Simulation summary

CoTe2 [P6_3mc, no. 186] was studied in r²SCAN+rVV10, where its shortest Co–Te distance equals 2.53 Å.